compound; space group; functional; remark; result
AlAs3In2; I-4m2; DFT (PBEsol); -; "cell volume 315.8 Å³; number of formula units Z 2"
Ag2GeSSe2; Cmc21; hybrid DFT (HSE06); -; "unit-cell volume 594.5 Å³; number of atoms in the cell 24"
Pd3In; Immm; r²SCAN+rVV10; -; "unit cell volume 126.1 Å³; number of formula units Z 2"
K3S2Se; Immm; r²SCAN+rVV10; -; unit cell volume (24 atoms) 797.0 Å³
Br4PbSn; Pmc21; r²SCAN+rVV10; -; "volume of the unit cell 364.3 Å³; number of atoms in the cell 12; volume per atom 30.36 Å³"
AlAs5Ga4; R3m; PET-OMat-S (machine-learned potential); -; "cell volume (hexagonal axes) 712.9 Å³; number of formula units Z 3"
F2K; I4/mmm; PET-MAD-S 1.6 (machine-learned potential); -; "unit-cell volume 98.35 Å³; number of atoms in the cell 6"
Hf2Sn; Cmmm; SevenNet-0 (machine-learned potential); -; cell volume (Z = 4) 263.7 Å³
Se2Te4W3; P3m1; rVV10; -; "cell volume 228.7 Å³; number of formula units Z 1"
AlSnTi4; P-6m2; DFT (LDA); -; "cell volume 98.34 Å³; number of atoms in the cell 6"
Cs2InBr2Cl3; Fmm2; DFT (PBEsol); -; "conventional cell volume 1191 Å³; number of atoms in the cell 32; volume per atom 37.23 Å³"
Ag2Fe2SeTe3; C2; MACE-MPA-0 (machine-learned potential); not the ground state; "volume of the unit cell (16 atoms) 454.7 Å³; volume per atom 28.42 Å³"
Ag2CsNaTe2; P-6m2; r²SCAN+rVV10; -; "volume of the conventional unit cell 187.7 Å³; number of formula units Z 1"
F5PdTl2; P4/mmm; SevenNet-l3i5 (machine-learned potential); -; "conventional cell volume 163.8 Å³; number of atoms in the cell 8"
Ag2CaF8Ge; Cmmm; DFT (r2SCAN); -; "unit-cell volume 373.4 Å³; number of atoms in the cell 24; volume per atom 15.56 Å³"
BaSr2Ti3O9; Cmmm; rigid-ion Morse (force field); -; "unit cell volume 369.7 Å³; number of atoms in the cell 30; volume per atom 12.32 Å³"